{"formula": "tetragonal AgInTe2 (110)/tetragonal InGaSb2 (100) [zincblende (110)] junction", "xc": "r²SCAN+rVV10 with dielectric-dependent hybrid r²SCAN band edges", "remark": "not checked against measurements", "ΔE_v (AgInTe2 relative to InGaSb2) [eV]": -0.61, "ΔE_c (AgInTe2 relative to InGaSb2) [eV]": 0.26}
{"formula": "cubic BaF2 (111)/rhombohedral Zn2SiO4 (21-31) junction", "xc": "r²SCAN+rVV10 with HSE06 band edges", "ΔE_v (BaF2 relative to Zn2SiO4) [eV]": -2.16, "ΔE_c (BaF2 relative to Zn2SiO4) [eV]": 1.82}
{"formula": "rhombohedral SnSb2Te4 (0001)/rhombohedral KErTe2 (0001) junction", "xc": "r²SCAN+rVV10 with HSE06 band edges", "remark": "4f levels left out", "ΔE_v (SnSb2Te4 relative to KErTe2) [eV]": -0.58, "ΔE_c (SnSb2Te4 relative to KErTe2) [eV]": -2.00}
{"formula": "tetragonal LaOCl (001)/cubic GaAs (110) junction, fit 2", "xc": "r²SCAN+rVV10 with HSE06 band edges", "ΔE_v (LaOCl relative to GaAs) [eV]": -2.79, "ΔE_c (LaOCl relative to GaAs) [eV]": 1.50}
{"formula": "Fd-3m C(111) on P-3m1 La2O3(0001)", "xc": "r²SCAN+rVV10 with HSE06 band edges", "ΔE_v (C relative to La2O3) [eV]": 2.53, "ΔE_c (C relative to La2O3) [eV]": 2.56}
{"formula": "cubic BaZrO3 (110)/cubic ZnTe (110) junction", "xc": "r²SCAN+rVV10 with HSE06 band edges", "ΔE_v (BaZrO3 relative to ZnTe) [eV]": -3.23, "ΔE_c (BaZrO3 relative to ZnTe) [eV]": -0.583}
{"formula": "cubic AlP (110)/tetragonal CuAlSe2 (110) junction", "xc": "HSE06", "ΔE_v (AlP relative to CuAlSe2) [eV]": -0.38}
{"formula": "cubic BP (110)/cubic AlP (110) junction", "xc": "r²SCAN+rVV10 with HSE06 band edges", "ΔE_v (BP relative to AlP) [eV]": 1.21, "ΔE_c (BP relative to AlP) [eV]": 0.90}
{"formula": "cubic AlSb (110)/cubic CdSe (110) junction, fit 2", "xc": "r²SCAN+rVV10 with dielectric-dependent hybrid r²SCAN band edges", "remark": "this method missed its lab check", "ΔE_v (AlSb relative to CdSe) [eV]": 1.30, "ΔE_c (AlSb relative to CdSe) [eV]": 1.23}
{"formula": "cubic MgO (100)/cubic GaAs (100) junction, fit 2", "xc": "r²SCAN+rVV10 with HSE06 band edges", "ΔE_v (MgO relative to GaAs) [eV]": -3.10, "ΔE_c (MgO relative to GaAs) [eV]": 2.29, "experiment": "the interface of GaAs with MgO: valence band offset = 4.2 eV (GaAs's edge is the higher, n-type GaAs); the interface of MgO with GaAs: conduction band offset = 2.2 eV (in size, (001) face, MgO on GaAs(001), photoemission)"}
{"formula": "P63mc BeO(10-10) on I4/mmm Rb2CaH4(001)", "xc": "r²SCAN+rVV10 with HSE06 band edges", "ΔE_v (BeO relative to Rb2CaH4) [eV]": -1.15, "ΔE_c (BeO relative to Rb2CaH4) [eV]": 4.02}
{"formula": "orthorhombic Bi2O2S (021)/InSe (0001) (P63/mmc) junction", "xc": "r²SCAN+rVV10 with HSE06 band edges", "ΔE_v (Bi2O2S relative to InSe) [eV]": 0.402, "ΔE_c (Bi2O2S relative to InSe) [eV]": 0.616}